Calculated properties

Crystal & Space group & Functional & Result \\
\hline
Mo$_{2}$NbHf$_{2}$ScC$_{6}$ & R$\bar{3}$m, no. 166 & r2SCAN meta-GGA & E$_{form}$ -0.66 eV/atom \\
Mn$_{10}$B$_{4}$GaGe & I422, no. 97 & PET-OMat-S (machine-learned potential) & S-wave velocity of the polycrystalline material 3.941 km s⁻¹; Debye temperature derived from elastic moduli 594.9 K \\